Q: What does DFT (r2SCAN) give for a (100) film of SrFeCoSi2 (about 12 Å thick) (remark: doubtful)?
A: The net spin moment is 0.35 Bohr magnetons per atom.

Q: What does r2SCAN+U give for K3NaPu2O6 (C2/c)?
A: The net spin moment is 0.67 Bohr magnetons per atom.